Ca8Mn8VSi7O32 in Cm, No. 8
functional: HSE06
remark: the magnetic order is undecided
magnetic moment: 1.00 μB per formula unit

Sb2S3 in P21/c
functional: r2SCAN+rVV10
total magnetic moment: 0.00 μB per formula unit

layered lithium chromium oxide in R-3m, No. 166
functional: r2SCAN+U
magnetic moment: 0.00 μB/formula unit

MnTiF6 (manganese(II) hexafluorotitanate) in Fm-3m, No. 225
functional: WC
remark: other calculations of this phase find no net moment
magnetic moment: 5.00 μB per formula unit

yttrium copper silicide (YCu2Si) in P6_3/mmc, No. 194
functional: r2SCAN
net moment: 0.00 μB/formula unit

potassium iron hafnium oxide (KFeHf2O6) in Amm2, No. 38
functional: TPSS
remark: another spin order may be lower
net moment: 5.0 μB/formula unit

bismuth palladium platinum oxide (BiPdPtO6) in P-31c, No. 163
functional: r2SCAN
net magnetisation per formula unit: 0.00 μB

cadmium vanadium oxide (CdV2O5) in Pmmn, No. 59
functional: PBE+U
net moment: 0.00 μB/formula unit

Sr4TiGeV2O12 in P4/mmm, No. 123
functional: r2SCAN+U
magnetic moment per formula unit: 0.00 μB

Mn3Ga2Al intermetallic in Cmmm, No. 65
functional: PBE
net magnetic moment: 7.37 μB per formula unit

U4FeSi3 in Pm
functional: r2SCAN
remark: the magnetic order is undecided
magnetic moment: 10.8 μB per formula unit

hafnium zirconium vanadium sulfide (HfZrV2S8) in P1, No. 1
functional: LDA
remark: another spin order may be lower
net magnetic moment: 2.00 μB per formula unit

Sn3Se3S in P21/m
functional: r2SCAN+rVV10
net magnetic moment: 0.00 μB/formula unit

FeSO4F in C2/c, No. 15
functional: r2SCAN
magnetic moment per formula unit: 0.00 μB

RaLaAgCl6 in P-6
functional: r2SCAN+rVV10
magnetic moment per formula unit: 0.00 μB

vanadium tin sulfide (VSn4S10) in P-3m1, No. 164
functional: r2SCAN+D3(BJ)
remark: another spin order may be lower
net moment per formula unit: 1.00 μB